DFT results

cobalt copper gallium arsenide CoCuGaAs in Pmn2₁
functional: DFT-PBE
unit-cell volume: 114.0 Å³
number of atoms in the cell: 8

calcium tetrafluoroborate in P4/nnc
functional: DFT-r2SCAN
unit cell volume (Z = 2): 300.1 Å³

intermetallic Co₇Ga₃ in C2/m
functional: DFT-PBEsol
unit cell volume (20 atoms): 222.2 Å³

intermetallic AuCu₄In in F4̄3m
functional: PET-OMat-S (machine-learned potential)
unit cell volume (24 atoms): 347.7 Å³

nickel germanide Ni₃Ge₂ in Cmcm
functional: DFT-r2SCAN
unit-cell volume: 255.8 Å³
number of atoms in the cell: 20
volume per atom: 12.79 Å³

antimony trisulfide in C2/m
functional: PBE+D3
conventional cell volume: 506.2 Å³
number of formula units Z: 4
volume per atom: 25.31 Å³

Ti6Ga2C in Fm-3m
functional: optPBE-vdW
volume of the unit cell (Z = 4): 553.4 Å³

lithium cadmium indium fluoride LiCdInF₆ in R3
functional: DFT-r2SCAN
volume of the unit cell (hexagonal axes): 372.3 Å³
number of formula units Z: 3

tiemannite (mercury selenide)
functional: DFT-PBEsol
unit cell volume: 232.2 Å³
number of formula units Z: 4
volume per atom: 29.02 Å³

intermetallic LuMgAu₂ in Fm3̄m
functional: DFT-r2SCAN
unit-cell volume (16 atoms): 313.8 Å³
volume per atom: 19.61 Å³

BiAsTeSe₂ in R3m
functional: rev-vdW-DF2
volume of the unit cell (hexagonal axes, Z = 3): 414.9 Å³

magnesium hafnium sulfide MgHfS₃ in P4mm
functional: PET-OMAD-S+D3(BJ) (machine-learned potential)
unit cell volume (Z = 1): 119.1 Å³

copper cadmium aluminum selenide CuCdAlSe₃ in Cm
functional: DFT-PBEsol
unit-cell volume (12 atoms): 281.6 Å³

intermetallic Zr₂Nb₂Al₃ in P6/mmm
functional: DFT-r2SCAN
conventional cell volume: 127.0 Å³
number of atoms in the cell: 7
volume per atom: 18.14 Å³

RuCO₃ in R3̄c
functional: DFT-r2SCAN
unit cell volume (hexagonal axes): 279.3 Å³
number of formula units Z: 6

PtZn4Ag4 in Cm
functional: DFT-r2SCAN
volume of the unit cell (18 atoms): 280.7 Å³
volume per atom: 15.59 Å³